| Formula | Space group | Functional | Static refractive index n(0) | Electronic dielectric constant | Refractive index at 589 nm | Birefringence Δn at long wavelengths | Double refraction for 589 nm light | Abbe value |
|---|---|---|---|---|---|---|---|---|
| BaSrLaBiO6 | P222 | r2SCAN shifted to the HSE06 gap | 2.01 | 4.03 | 2.06 | 0.012 | 0.013 | 24 |
| CaRe2O8 | P-3m1 | r2SCAN+rVV10 shifted to the HSE06 gap | 1.93 | 3.71 | 1.97 | 0.006 | 0.008 | 30 |